Computed values

LiSiBO4 [I-4, No. 82] / r²SCAN / volume of the unit cell (Z = 2) 131.6 Å³ / volume per atom 9.400 Å³
Ga2SiSe [Aem2, No. 39] / GGA-PBEsol / volume of the unit cell 748.1 Å³ / number of atoms in the cell 32
HI [Cmc21] / HSE06+D3 / volume of the unit cell (Z = 4) 224.8 Å³
Sr2LaSbO6 [Fm-3m] / r²SCAN / volume of the unit cell 628.8 Å³ / number of formula units Z 4
disodium ditungstate [Cmce, No. 64] / r²SCAN / volume of the unit cell (88 atoms) 1263 Å³
Pb2K2TeSe2 [C2/m, No. 12] / r2SCAN+rVV10 / volume of the unit cell 526.1 Å³ / number of formula units Z 2
NaPt2Se3 [R-3m] / r2SCAN0 / volume of the unit cell (hexagonal axes, Z = 6) 819.0 Å³ / volume per atom 22.75 Å³
CuAg7 [R-3m, No. 166] / r²SCAN / volume of the unit cell (hexagonal axes) 399.5 Å³ / number of atoms in the cell 24 / volume per atom 16.65 Å³
promethium trichloride [P63/mmc, No. 194] / r2SCAN+rVV10 / volume of the unit cell (Z = 2) 259.0 Å³
Fe2CuAuAs2 [P-4m2, No. 115] / MACE-MPA-0 (machine-learned potential) / volume of the unit cell (6 atoms) 90.40 Å³ / volume per atom 15.07 Å³
Zn5Se2Te3 [R3m, No. 160] / Hartree-Fock / volume of the unit cell (hexagonal axes) 876.7 Å³ / number of atoms in the cell 30
Zn4Rh3Mg [P4/mmm, No. 123] / r²SCAN / volume of the unit cell 110.6 Å³ / number of atoms in the cell 8
Al7Ga2W2 [C2/m, No. 12] / r2SCAN+SOC / volume of the unit cell (22 atoms) 352.1 Å³
Si2GeP4 [P21/m] / GGA-PBE / volume of the unit cell (14 atoms) 317.2 Å³
Sc4Ba3O9 [R-3m, No. 166] / TM / volume of the unit cell (hexagonal axes) 696.0 Å³ / number of atoms in the cell 48 / volume per atom 14.50 Å³
LaYSbTe [R3m] / r2SCAN+rVV10 / volume of the unit cell (hexagonal axes, 12 atoms) 380.6 Å³
PuNa3Cl8 [P2, No. 3] / r2SCAN+U / volume of the unit cell (Z = 1) 359.4 Å³ / volume per atom 29.95 Å³
Ru [Fm-3m] / GGA-PBEsol / volume of the unit cell 53.52 Å³ / number of atoms in the cell 4
CaLiBN2 [I-4m2, No. 119] / PBE0 / volume of the unit cell 161.9 Å³ / number of formula units Z 2
LiKTe [P4/nmm, No. 129] / HSE / volume of the unit cell 179.8 Å³ / number of atoms in the cell 6
In6TiSc5 [Immm, No. 71] / r²SCAN / volume of the unit cell (24 atoms) 522.5 Å³ / volume per atom 21.77 Å³
La3As2Te [Immm, No. 71] / HSE / volume of the unit cell 369.8 Å³ / number of formula units Z 2 / volume per atom 30.82 Å³
IrCoZrSc [F-43m, No. 216] / r²SCAN / volume of the unit cell (Z = 4) 269.0 Å³ / volume per atom 16.81 Å³
ScAlN2 [Cm] / DFT-LDA / volume of the unit cell 268.3 Å³ / number of formula units Z 6
Na3HTe [P63/mmc] / r²SCAN / volume of the unit cell 212.0 Å³ / number of atoms in the cell 10
D019 titanium trialuminide / GGA-PBEsol / volume of the unit cell (8 atoms) 124.0 Å³
Zr2Hf7Sc [Cmmm, No. 65] / r²SCAN / volume of the unit cell (20 atoms) 450.2 Å³ / volume per atom 22.51 Å³
Cu6La9Sr2BaN12 [Amm2, No. 38] / r²SCAN / volume of the unit cell (60 atoms) 1066 Å³
tetragonal silver tetraiodocadmate [I-42m, No. 121] / PET-OMat-S (machine-learned potential) / volume of the unit cell 566.7 Å³ / number of formula units Z 2
hexagonal close-packed columbium / revTPSS / volume of the unit cell (2 atoms) 36.90 Å³
barium trisulfide [P-421m, No. 113] / r2SCAN+rVV10 / volume of the unit cell 196.6 Å³ / number of formula units Z 2
BaMgAu [P-6m2] / SG4 / volume of the unit cell 89.58 Å³ / number of formula units Z 1